Computed values

Formula	Space group	Case	Theory	Remark	Result
orthorhombic Nb2NiRh3 intermetallic	Cmmm	-	r2SCAN	-	bare intraband plasma frequency ħω_p 3.63 eV; lowest unscreened intraband plasma energy over electric-field directions 3.42 eV; lowest bulk plasmon energy 9.82 eV; solar-weighted absorptance of an optically thick sample 37 %; light transmittance τv of a 10 nm layer 10 %; spectral width of the hyperbolic regime 0.00 eV
monoclinic barium phosphide (BaP2)	C2/m	-	r2SCAN+rVV10	-	energy separation between the two highest valence bands 0.48 eV
tetragonal BaSr4Zn5 intermetallic	P4/mmm	-	r2SCAN	-	DOS at EF 0.64 per eV per atom
monoclinic Dy2GeO5	C2/c	-	r2SCAN+rVV10	-	average volume per atom 13.7 A^3/atom
tetragonal MoCo2Ni intermetallic	I4/mmm	-	r2SCAN	-	rigidity modulus 84.3 GPa; Young's modulus E 224 GPa; Poisson's ratio 0.33; density ρ 9.40 g/cc; bulk modulus 222 GPa; AU 4.3
tetragonal silver cadmium aluminum oxide (AgCd2AlO4)	I-42m	cadmium-site vacancy	r2SCAN with HSE06 band edges	further charges may be stable	trap level Et − Ev (-1/-2) 1.21 eV; trap depth Ec − Et (-1/-2) 0.15 eV
RbLiDy2O4	Cmcm	-	r2SCAN	-	average volume per atom 14.5 A^3/atom
LiZnP	F-43m	-	r2SCAN	-	maximum Pockels coefficient r_max 4.35 pm/V; (n³r)_max 113 pm/V; highest n³r normalized by the relative permittivity in the field direction 7.98 pm/V; n 2.961